First-principles data

formula & symmetry & method & result \\
\hline
Ca$_6$Sn$_2$O & No. 225 & PBEsol & frequency of the lowest Γ-point optical mode (negative values denote imaginary frequencies) 36.15 1/cm; orientation-averaged linear thermal expansion coefficient α$_L$(300 K) 17.21 ppm/°C; mean Gruneisen parameter ⟨γ⟩ (300 K) 1.477; constant-pressure heat capacity at 300 K 216.27 J/(mol K); third-law entropy at 298.15 K 315.45 J/(mol K) \\
Zr$_4$VB$_3$N$_2$ & No. 166 & PBEsol+DMFT & γ 5.98 mJ/(mol K²) \\
Ba2ZnIrO6 & Fm-3m & r2SCAN & isochoric heat capacity C$_V$ at T = 50 K 45 J/(mol K); isochoric heat capacity C$_V$ at T = 100 K 107 J/(mol K); isochoric heat capacity C$_V$ at T = 200 K 175 J/(mol K); isochoric heat capacity C$_V$ at T = 298 K 207 J/(mol K); isochoric heat capacity C$_V$ at T = 600 K 237 J/(mol K); isochoric heat capacity C$_V$ at T = 1000 K 245 J/(mol K) \\
SrPd$_4$Zn$_2$Al & No. 166 & r2SCAN & energy above hull (E$_{hull}$) 91 meV/atom; E$_{coh}$ 3.74 eV atom⁻¹; electronic DOS g(E$_F$) 0.48 per eV per atom; band-structure Sommerfeld coefficient γ$_{band}$ 9.04 mJ/(mol K²); theoretical density 7.84 g/cm3 \\
Sc$_{12}$Fe$_6$Zn & No. 204 & r2SCAN & energy above hull (E$_{hull}$) 128 meV/atom; E$_{coh}$ 4.09 eV atom⁻¹; electronic DOS g(E$_F$) 0.91 per eV per atom; band-structure Sommerfeld coefficient γ$_{band}$ 40.9 mJ/(mol K²); theoretical density 4.22 g/cm3 \\
HfRu$_2$Sb & No. 123 & PBEsol+DMFT & γ 3.612 mJ/(mol K²) \\
BaCaS$_2$ & No. 166 & PET-OMAD-S (machine-learned potential) & frequency of the lowest Γ-point optical mode (negative values denote imaginary frequencies) 106.0 1/cm; orientation-averaged linear thermal expansion coefficient α$_L$(300 K) 11.06 ppm/°C; linear thermal expansivity normal to the c-axis at 300 K 11.43 ppm/°C; CTE ∥ c at 300 K 10.33 ppm/°C; mean Gruneisen parameter ⟨γ⟩ (300 K) 1.173; constant-pressure heat capacity at 300 K 95.68 J/(mol K) \\
MoNi$_3$As$_3$ & No. 25 & PET-MAD, harmonic, at constant volume, on a structure that the potential relaxed and DFT didn't & harmonic heat capacity at 298 K by a learned potential 163.1 J/(mol K) \\